First-principles data

Cd16Zn16OTe31 (space group Cmm2) / HSEsol / V/N: 30 Å³ per atom
Al4 Fe2 Ni1 (space group I4/mmm) / r²SCAN / V/N: 14 Å³ per atom
In2 Nb1 Ti3 (space group P4/mmm), P = 10 GPa / HISS+SOC / V/N: 17 Å³ per atom
Zn0.5Mg0.5GeAs2 (space group I-42d), random alloy / r²SCAN / V/N: 24 Å³ per atom
Br3 F1 Pu2 (space group C2/m) / r²SCAN+rVV10 / V/N: 29 Å³ per atom
As1 Ni5 Zn2 (space group I4/mmm) / r²SCAN / V/N: 11 Å³ per atom
Cl6 Cu2 Sb1 (space group C2) / r²SCAN+U+rVV10 / V/N: 25 Å³ per atom
ordered TiZn0.5Cd0.5Mg2 (space group P4/mmm), superlattice with a 1 + 1 repeat / HSE06 (remark: not the ground state; doubtful) / V/N: 20 Å³ per atom